Au1 Ge1 Rb1 Se3 [C2/m] | DFT-HSE06 | computed minimum direct band gap 1.82 eV | computed fundamental gap including spin–orbit effects 1.67 eV | computed lowest direct bandgap including spin-orbit interaction 1.79 eV
Np1 O4 P1 [P2₁/c] | r2SCAN+U | principal component of the electric field gradient at the phosphorus site -0.83 ×10²¹ V/m² | EFG asymmetry parameter η at the P site 0.54
MgNiP4O12 [C2/c] | r2SCAN+U | compression modulus 71 GPa
Mo4 Nb1 Ti1 [P-3m1] | DFT-HSE06 | C33 253.7 GPa | C44 86.83 GPa | Hill-averaged Poisson ratio 0.362 | longitudinal wave velocity of the polycrystalline aggregate 5.973 km/s | transverse sound velocity v_t of the polycrystalline aggregate 2.776 km/s | Debye temperature from elastic wave velocities 371.4 K
La4 Ni3 Ru1 [Pmm2] | DFT-r2SCAN | lightness in the CIE L*a*b* color space 82 | a* (CIELAB colour) 0.00 | CIE b* 2 | CIE 1976 a,b chroma 2
Ca1 Mo2 O8 Sr1 [I-4m2] | DFT-r2SCAN | electron Fröhlich coupling constant 3.75 | polaron binding energy E_pol (electron) 196 meV | electron-polaron mass m_pol 2.9 mₑ | Fröhlich coupling constant α for holes 10.8 | effective longitudinal optical phonon frequency 49 meV
Ge1 In2 S1 [Pmn2₁] | DFT-r2SCAN | total-energy difference E − E(ordered I-42d) 40.67 meV atom⁻¹
B2 O4 Zn1 [I-4] | r2SCAN+rVV10 | volumetric mass density 4.35 g/cc | cohesive energy E_c 6.03 eV atom⁻¹ [observed: B2 O4 Zn1 (phase not stated): density = 4.2 g/cm³ (single crystal)]